Computed values

r2SCAN+rVV10 with HSE06 band edges predicts that P6222 TaGe2(0001) on P-3c1 Mg4Ta2O9(0001) (remark: this method failed a lab check: a barrier's change between two metals on one substrate) has an electron injection barrier of 1.73 eV and a hole injection barrier of 4.16 eV. r²SCAN gives Ir3ScTi2 (P4/mmm) a Fermi-level density of states g(E_F) in the presence of SOC of 0.63 per eV per atom and an atomisation energy per atom including spin-orbit effects of 6.40 eV/atom. r2SCAN with spin–orbit coupling gives free carriers (electrons) in silver(I) nitrate (R3m) a 600 K Seebeck coefficient when doped to 1e+18 carriers per cubic centimeter of -609 μV K⁻¹, a 600 K Seebeck coefficient when doped to 1e+19 carriers per cubic centimeter of -412 μV K⁻¹, a 600 K Seebeck coefficient when doped to 1e+20 carriers per cubic centimeter of -222 μV K⁻¹ and a 600 K Seebeck coefficient when doped to 1e+21 carriers per cubic centimeter of -80 μV K⁻¹. r2SCAN with HSE06 band edges predicts that a vacancy on the oxygen sublattice in lanthanum selenite (Pnma) (8d site (0.07, 0.04, 0.85)) (remark: further charges may be stable) has an emission FWHM at 300 K for electron capture in charge state +1 of 0.66 eV. r2SCAN with spin–orbit coupling gives free carriers (electrons) in H8KN3 (C2221) a 600 K Seebeck coefficient when doped to 1e+18 carriers per cubic centimeter of -488 μV K⁻¹, a 600 K Seebeck coefficient when doped to 1e+19 carriers per cubic centimeter of -293 μV K⁻¹ and a 600 K Seebeck coefficient when doped to 1e+20 carriers per cubic centimeter of -120 μV K⁻¹. GGA-PBEsol predicts that MgHg4Zn3Se8 (P3m1) has a computed VBM–CBM gap of 0.00 eV. r2SCAN+rVV10 predicts that CuS4Ta2 (P3m1) has an imaginary part of the interband dielectric function at 0.5 eV of 5.1, an imaginary part of the interband dielectric function at 0.75 eV of 0.01, an imaginary part of the interband dielectric function at 1 eV of 2.1, an imaginary part of the interband dielectric function at 1.25 eV of 4.7, an imaginary part of the interband dielectric function at 1.5 eV of 1.5 and an imaginary part of the interband dielectric function at 2 eV of 4.1. r2SCAN+rVV10 gives Nb2PtS4Se2 (C2/m) (remark: metallic, and in good metals electrons carry most of the heat) a Pugh's ratio B/G of 1.76, a longitudinal sound velocity of 3.61 km/s, a transverse elastic wave velocity v_t of 2.05 km/s, an average sound velocity of 2.28 km/s, a Debye temperature of 248 K and an amorphous limit of the lattice thermal conductivity of 0.57 W/(m·K). r2SCAN with HSE06 band edges predicts that the hydrogen interstitial in Au3O6Sc (P-1) (remark: further charges may be stable) has a N_unpaired (q = +1) of 0.00 and a N_unpaired (q = 0) of 1. HSE06 predicts that RbPbRhF6 (Imma) has a computed direct gap E_g^dir of 2.95 eV, a computed band gap including spin-orbit coupling of 2.93 eV and a computed E_g^dir (with SOC) of 2.95 eV. r2SCAN+rVV10 gives C16H16N2O2Pd (P21/c) a magnitude of C_Q(O) of 6.86 MHz and a highest NQR transition frequency for O of 2.00 MHz. r²SCAN predicts that ordered SrS0.8Se0.2 (C2/m) has a formation energy of -2.46 eV/atom.